First-principles data

crystal; symmetry; case; theory; remark; result
LaTeF; P-6m2; -; DFT-r2SCAN; -; "largest longitudinal e 0.28 C/m²; largest longitudinal d 4.0 pC/N; largest shear d 8.0 pC/N; size of hydrostatic d 0.0 pC/N; largest longitudinal g 27.6 mV m/N; largest thickness coupling k2 0.4 %"
RbBa2(N3)5; P2/c; -; DFT-r2SCAN; -; "energy above hull 49 meV/atom; cohesive energy 4.48 eV/atom; density 3.28 g/cm³"
Sb in place of N at the interface of Pd(001) on GaN(0001); -; 1.42×10¹⁴ per cm²; DFT-r2SCAN; "the cell has a built-in field; a lone dopant may differ; an idealized interface; this method failed its lab check on Si and Ge"; "electron barrier 1.04 eV; hole barrier 1.31 eV"
YbTaF7; P21/m; -; DFT-r2SCAN; -; electron effective mass 13.00 m_e
M'-yttrium orthotantalate; -; point defect Taᵢ, at the allowed chemical potentials that minimize its formation energy; r2SCAN with HSE06 band edges; -; "formation energy with Fermi level at valence band top (charge +5) -11.90 eV; formation energy with Fermi level at valence band top (charge +4) -9.29 eV; formation energy with Fermi level at valence band top (charge +3) -6.33 eV; formation energy with Fermi level at valence band top (charge +2) -3.15 eV; formation energy with Fermi level at valence band top (charge 0) 4.88 eV"
AgPd₅AlGa; I4mm; -; DFT-PBEsol; -; volume 14.5 Å³/atom
YTi₂Sn; Cmcm; -; DFT-r2SCAN; -; bulk modulus 87 GPa
HfO2; Pca21; La on Hf's site next to Y on Hf's site; DFT-r2SCAN; "the host may rearrange around La_Hf–Y_Hf(+2); the host may rearrange around La_Hf(+1); the host may rearrange around Y_Hf(+1)"; binding energy (positive if they attract) (La_Hf(+1) + Y_Hf(+1) → La_Hf–Y_Hf(+2)) 0.17 eV